DFT results

r2SCAN run on Mg₈In₂Sb (space group C2/m) finished: energy above the ground-state hull = 92 meV atom⁻¹, cohesive energy Ec = 2.02 eV/atom, D(EF) = 0.40 per eV per atom, band-structure Sommerfeld coefficient γ_band = 10.4 mJ/(mol K²), ρ = 3.64 g/cm3, formation energy per atom including spin-orbit coupling = -0.107 eV/atom
r2SCAN run on ZrTa₆C₃S₆ (space group C2/m) finished: energy above the ground-state hull = 29 meV atom⁻¹, cohesive energy Ec = 7.00 eV/atom, D(EF) = 0.33 per eV per atom, band-structure Sommerfeld coefficient γ_band = 12.5 mJ/(mol K²), ρ = 9.12 g/cm3, formation energy per atom including spin-orbit coupling = -1.123 eV/atom
r2SCAN run on Pt₅InAs (space group P4/mmm) finished: energy above the ground-state hull = 0.0 meV atom⁻¹, cohesive energy Ec = 5.21 eV/atom, D(EF) = 0.14 per eV per atom, band-structure Sommerfeld coefficient γ_band = 2.24 mJ/(mol K²), ρ = 16.84 g/cm3, formation energy per atom including spin-orbit coupling = -0.355 eV/atom
r2SCAN run on YPd₂Ga₃ (space group Cmcm) finished: energy above the ground-state hull = 85 meV atom⁻¹, cohesive energy Ec = 4.18 eV/atom, D(EF) = 0.51 per eV per atom, band-structure Sommerfeld coefficient γ_band = 7.14 mJ/(mol K²), ρ = 7.98 g/cm3
r2SCAN run on LaMg2Rh2 (space group P4/mbm) finished: energy above the ground-state hull = 46 meV atom⁻¹, cohesive energy Ec = 4.18 eV/atom, D(EF) = 0.30 per eV per atom, band-structure Sommerfeld coefficient γ_band = 3.50 mJ/(mol K²), ρ = 6.98 g/cm3
r2SCAN run on Ca3GaAl (space group Cmcm) finished: energy above the ground-state hull = 81 meV atom⁻¹, cohesive energy Ec = 2.82 eV/atom, D(EF) = 0.44 per eV per atom, band-structure Sommerfeld coefficient γ_band = 5.20 mJ/(mol K²), ρ = 2.53 g/cm3
r2SCAN run on Ti₂Cu₄Zn₃ (space group P-3m1) finished: energy above the ground-state hull = 48 meV atom⁻¹, cohesive energy Ec = 3.40 eV/atom, D(EF) = 0.39 per eV per atom, band-structure Sommerfeld coefficient γ_band = 8.28 mJ/(mol K²), ρ = 7.61 g/cm3
r2SCAN run on V₂CrNi₆ (space group C2/m) finished: energy above the ground-state hull = 94 meV atom⁻¹, cohesive energy Ec = 4.63 eV/atom, D(EF) = 0.84 per eV per atom, band-structure Sommerfeld coefficient γ_band = 17.91 mJ/(mol K²), ρ = 8.33 g/cm3
r2SCAN run on MoCo₃Al₂ (space group P4/mmm) finished: energy above the ground-state hull = 43 meV atom⁻¹, cohesive energy Ec = 4.81 eV/atom, D(EF) = 0.35 per eV per atom, band-structure Sommerfeld coefficient γ_band = 4.98 mJ/(mol K²), ρ = 7.50 g/cm3
r2SCAN run on NiRh3Pt4 (space group I4/mmm) finished: energy above the ground-state hull = 18 meV atom⁻¹, cohesive energy Ec = 5.51 eV/atom, D(EF) = 1.22 per eV per atom, band-structure Sommerfeld coefficient γ_band = 23.04 mJ/(mol K²), ρ = 16.7 g/cm3, formation energy per atom including spin-orbit coupling = -0.047 eV/atom
r2SCAN+rVV10 run on SrTe₃ (space group P4/mmm) finished: energy above the ground-state hull = 98 meV atom⁻¹, cohesive energy Ec = 3.29 eV/atom, D(EF) = 0.30 per eV per atom, band-structure Sommerfeld coefficient γ_band = 2.88 mJ/(mol K²), ρ = 5.63 g/cm3, formation energy per atom including spin-orbit coupling = -0.922 eV/atom
r2SCAN run on Sr₂RhAg (space group P2₁/m) finished: energy above the ground-state hull = 28 meV atom⁻¹, cohesive energy Ec = 3.21 eV/atom, D(EF) = 0.32 per eV per atom, band-structure Sommerfeld coefficient γ_band = 3.00 mJ/(mol K²), ρ = 5.72 g/cm3
r2SCAN run on Y₄Sn₂C (space group I4/mmm) finished: energy above the ground-state hull = 0.0 meV atom⁻¹, cohesive energy Ec = 5.21 eV/atom, D(EF) = 0.07 per eV per atom, band-structure Sommerfeld coefficient γ_band = 1.05 mJ/(mol K²), ρ = 5.49 g/cm3, formation energy per atom including spin-orbit coupling = -0.837 eV/atom
r2SCAN run on Sr₂NiIn₂ (space group C2/m) finished: energy above the ground-state hull = 81 meV atom⁻¹, cohesive energy Ec = 2.98 eV/atom, D(EF) = 0.56 per eV per atom, band-structure Sommerfeld coefficient γ_band = 6.65 mJ/(mol K²), ρ = 5.37 g/cm3
r2SCAN run on Zn2GaAl4 (space group R-3m) finished: energy above the ground-state hull = 50 meV atom⁻¹, cohesive energy Ec = 2.83 eV/atom, D(EF) = 0.32 per eV per atom, band-structure Sommerfeld coefficient γ_band = 5.32 mJ/(mol K²), ρ = 4.66 g/cm3
r2SCAN run on K₂PaTe₃O₁₂ (space group R-3m) finished: energy above the ground-state hull = 41 meV atom⁻¹, cohesive energy Ec = 4.50 eV/atom, D(EF) = 0.08 per eV per atom, band-structure Sommerfeld coefficient γ_band = 3.4 mJ/(mol K²), ρ = 4.94 g/cm3, formation energy per atom including spin-orbit coupling = -1.776 eV/atom
r2SCAN+U run on Cs2UW3O12 (space group P2/m) finished: energy above the ground-state hull = 19 meV atom⁻¹, D(EF) = 0.07 per eV per atom, band-structure Sommerfeld coefficient γ_band = 3.1 mJ/(mol K²), ρ = 7.01 g/cm3, DOS at the Fermi level (SOC included) = 0.09 per eV per atom
r2SCAN run on SrFeCoGe₂ (space group I-4m2) finished: energy above the ground-state hull = 142 meV atom⁻¹, cohesive energy Ec = 4.08 eV/atom, D(EF) = 0.43 per eV per atom, band-structure Sommerfeld coefficient γ_band = 5.10 mJ/(mol K²), ρ = 6.29 g/cm3
r2SCAN run on Sr₄Ag₃Au (space group Pmm2) finished: energy above the ground-state hull = 1 meV atom⁻¹, cohesive energy Ec = 2.82 eV/atom, D(EF) = 0.61 per eV per atom, band-structure Sommerfeld coefficient γ_band = 11.44 mJ/(mol K²), ρ = 5.83 g/cm3, formation energy per atom including spin-orbit coupling = -0.424 eV/atom
r2SCAN run on Sc₂Au₄ZnGa (space group R-3m) finished: energy above the ground-state hull = 52 meV atom⁻¹, cohesive energy Ec = 3.89 eV/atom, D(EF) = 0.43 per eV per atom, band-structure Sommerfeld coefficient γ_band = 8.16 mJ/(mol K²), ρ = 11.97 g/cm3, formation energy per atom including spin-orbit coupling = -0.654 eV/atom
r2SCAN run on Sr2Rh3CuAs4 (space group P-4m2) finished: energy above the ground-state hull = 77 meV atom⁻¹, cohesive energy Ec = 4.29 eV/atom, D(EF) = 0.54 per eV per atom, band-structure Sommerfeld coefficient γ_band = 12.7 mJ/(mol K²), ρ = 7.46 g/cm3
r2SCAN run on LaCuZn (space group P-62m) finished: energy above the ground-state hull = 38 meV atom⁻¹, cohesive energy Ec = 3.36 eV/atom, D(EF) = 0.82 per eV per atom, band-structure Sommerfeld coefficient γ_band = 5.79 mJ/(mol K²), ρ = 7.09 g/cm3
r2SCAN+rVV10 run on La₆Ge₃TeSe₂ (space group C2/m) finished: energy above the ground-state hull = 18 meV atom⁻¹, cohesive energy Ec = 5.39 eV/atom, D(EF) = 0.13 per eV per atom, band-structure Sommerfeld coefficient γ_band = 3.6 mJ/(mol K²), ρ = 6.02 g/cm3, formation energy per atom including spin-orbit coupling = -1.605 eV/atom
r2SCAN run on Gd₂Au (space group Pnma) finished: energy above the ground-state hull = 0.0 meV atom⁻¹, cohesive energy Ec = 4.44 eV/atom, D(EF) = 0.74 per eV per atom, band-structure Sommerfeld coefficient γ_band = 5.25 mJ/(mol K²), ρ = 10.46 g/cm3, formation energy per atom including spin-orbit coupling = -0.650 eV/atom